Zn3Pt [Pmmn]; DFT-r2SCAN; incompressibility 139 GPa